Computed values

| Compound | Space group | Functional | Result |
|---|---|---|---|
| Ca<sub>2</sub>LaAu | #31 | r²SCAN | unit cell volume (16 atoms) 527.7 Å³; volume per atom 32.98 Å³ |
| Zr2SnC MAX phase | P63/mmc | r2SCAN+D3 | unit cell volume (Z = 2) 142.6 Å³ |